Calculated properties

Ca1 O7 Sr1 V2 (space group C2); PET-OMAD-S (machine-learned potential); cell volume (22 atoms): 336.9 Å³
Sn (space group P6₃/mmc); GFN1-xTB (tight binding); cell volume: 275.8 Å³; number of atoms in the cell: 8; volume per atom: 34.48 Å³
In2 Li1 Rh1 (space group Fm3̄m); PET-OMAD-S (machine-learned potential); cell volume (16 atoms): 265.1 Å³
Cl1 Hf2 I1 N2 (space group P3̄m1); r2SCAN+D4; cell volume: 228.1 Å³; number of atoms in the cell: 12; volume per atom: 19.01 Å³
Ba1 O1 S1 Zn1 (space group Cmcm); BEEF-vdW; cell volume (16 atoms): 324.5 Å³; volume per atom: 20.28 Å³
Ga1 Ru2 Sc3 (space group P4/mmm); DFT (PBEsol); cell volume: 100.3 Å³; number of atoms in the cell: 6
Cd3 Mg2 O6 Zn1 (space group P1); DFT (r2SCAN); cell volume: 166.3 Å³; number of atoms in the cell: 12
Ag2 O4 Te1 (space group Cmmm); DFT (r2SCAN); cell volume: 223.9 Å³; number of formula units Z: 2; volume per atom: 15.99 Å³
Ge3 Se4 Sn1 (space group Pm); rev-vdW-DF2; cell volume: 196.3 Å³; number of formula units Z: 1
C1 Te1 Y3 (space group Cmcm); DFT (PBEsol); cell volume: 451.7 Å³; number of formula units Z: 4
EuOs4Sb12 (space group Im-3); revPBE; cell volume: 851.0 Å³; number of atoms in the cell: 34
Al1 Ga1 Li4 Rh2 (space group P4̄m2); PET-OMAD-S (machine-learned potential); cell volume: 103.7 Å³; number of formula units Z: 1; volume per atom: 12.96 Å³
Ag1 Th2 Zn3 (space group Pmm2); r2SCAN+rVV10; cell volume: 129.1 Å³; number of formula units Z: 1
Ca3 Pd1 Sb3 (space group C2/m); r2SCAN+rVV10; cell volume (Z = 4): 743.7 Å³
Al4 Ca1 (space group Fmmm); DFT (PBEsol); cell volume: 414.0 Å³; number of atoms in the cell: 20; volume per atom: 20.70 Å³
Ca2 O6 Pt1 V1 (space group C2/m); DFT (PBE); cell volume (20 atoms): 227.1 Å³